Computed values

## PbAt₄O₁₂ [P1̄]
DFT-r2SCAN results
calculated minimum vertical gap between the valence and conduction bands: 2.46 eV
calculated band gap with SOC: 2.03 eV
calculated direct band gap with SOC: 2.19 eV

## Na2In2SiS6 [Cc], on the r2SCAN structure
evGW0 results
calculated minimum vertical gap between the valence and conduction bands: 4.39 eV
experimental value: band gap = 3.27 eV (monoclinic)